Simulation summary

Ga2Al3As5 (space group I-4m2) by LDA → conventional cell volume 446.7 Å³, number of formula units Z 2
YMn2O6 (space group P-31m) by PBEsol → unit cell volume (Z = 1) 98.97 Å³, volume per atom 11.00 Å³